First-principles data

- NiV$_2$MoO$_9$ (space group C2/m): r2SCAN+U+rVV10 energy of formation -2.0 eV per atom
- Ba$_4$N$_2$BrCl (space group R$\bar{3}$m): r2SCAN+rVV10 mean electron mass 0.57 electron masses
- silver sulfide (Ag$_2$S) (space group P2$_1$2$_1$2$_1$): r2SCAN + spin-orbit coupling (remark: The undoped crystal's own electrons and holes change the coefficient by 10 μV/K or more up to 10²⁰ per cm³ at 300 K, up to 10²⁰ at 600 K and up to 10²⁰ at 900 K, and the second set's often at heavier doping and lower temperature too. Those values, of which some even have their sign reversed, hang on the overlap, and on giving electrons and holes the same relaxation time. r2SCAN can close a real gap. HSE06 gives these bands a gap of 0.11 eV) undoped conductivity over relaxation time (300 K) 1.9 ×10¹⁸ per Ω m s, undoped conductivity over relaxation time (600 K) 4.2 ×10¹⁸ per Ω m s, undoped conductivity over relaxation time (900 K) 7.1 ×10¹⁸ per Ω m s
- Ag2Ti4O9 (space group C2/m), Sr on Ag's site, site 4i at 0.06 0 0.16: r2SCAN with HSE06 band edges (remark: further charges may be stable) zero phonon line (hole capture at charge 0) 2.75 eV, relaxation energy (hole capture at charge 0) 0.65 eV, mean phonon energy (hole capture at charge 0) 80 meV, lower bound on the Huang Rhys factor (hole capture at charge 0) 8.2, classical barrier to nonradiative capture (hole capture at charge 0) 1.68 eV, emission peak if radiative (hole capture at charge 0) 2.09 eV
- Ti$_2$VZn (space group P4/mmm): r²SCAN electrons per atom (filled shells, Ti 3d) 3.1, band centre from the Fermi level (filled shells, Ti 3d) -1.41 eV, electrons per atom (filled shells, V 3d) 3.9, band centre from the Fermi level (filled shells, V 3d) -1.72 eV, electrons per atom (filled shells, Zn 3d) 9.9, band centre from the Fermi level (filled shells, Zn 3d) -7.15 eV
- PoSe2 (space group C2/m): strained cells' stresses (r2SCAN+rVV10) longitudinal modulus, as AMSET was given it 53 GPa
- largely disordered Zr$_3$Ni on top of a-ZrO$_2$, with 4.5 interfacial O atoms per nm²: r²SCAN (remark: a learned potential made the glass; this method failed its lab check) effective work function 3.676 eV
- hexagonal NbN(10$\bar{1}$1) deposited on GdScO$_3$(001): r2SCAN+rVV10 (remark: this method failed a lab check: work of separation) work of separation 2.52 J/m²
- SrZn$_2$Ti$_2$O$_7$ (space group Imm2): r²SCAN spontaneous polarisation 98.7 μC/cm², switching barrier upper bound 23.3 meV/atom, polar well depth upper bound 20.4 meV/atom, ideal switching field upper bound 13.6 MV/cm, non-polar reference's energy above the crystal 20.4 meV/atom
- cesium nitrite (CsNO$_2$) (space group P3$_1$21), $\mathrm{Li_{i}}$ center, chemical potential limit: equilibrium with host decomposition phases: r2SCAN with HSE06 band edges formation energy with Fermi level at valence band top (charge +1) -1.28 eV, formation energy with Fermi level at valence band top (charge 0) 1.58 eV
- Cd5TeS4 (space group I-4m2), electrons: r2SCAN + spin-orbit coupling (remark: The undoped crystal's own electrons and holes change the coefficient by 10 μV/K or more up to 10¹⁸ per cm³ at 900 K, and the second set's often at heavier doping and lower temperature too. Those values hang on the gap, and on giving electrons and holes the same relaxation time. r2SCAN usually makes a gap too narrow. HSE06 gives these bands a gap of 1.21 eV) highest power factor over relaxation time (300 K) 1.4 ×10¹⁰ W/(m K² s), highest power factor over relaxation time (600 K) 4.0 ×10¹⁰ W/(m K² s), highest power factor over relaxation time (900 K) 7.2 ×10¹⁰ W/(m K² s)
- GaF3 (space group R-3c), (11-20) surface, ending in 2 F over F, from the bulk band edges: HSE06 surface ionization energy 13.6 eV
- SbSiSe (space group Pnna): r2SCAN+rVV10 volume 29 Å³ per atom
- SrAlF5 (space group P21/c): r²SCAN elastic constant (C44) 26.2 GPa, elastic constant (C55) 52.4 GPa, elastic constant (C66) 23.8 GPa, elastic constant (C15) -5.6 GPa, elastic constant (C25) -8.3 GPa, elastic constant (C35) -14.5 GPa
- SrCu$_2$P$_2$ (space group I4/mmm): r²SCAN wavelength (dip in reflectance) 470 nm, reflectance (dip in reflectance) 41 %
- Ca3(BO3)2 (space group R-3c), La on Ca's site, in the growth that favours it most: r2SCAN with HSE06 band edges (remark: further charges may be stable) formation energy with Fermi level at valence band top (charge +1) -3.71 eV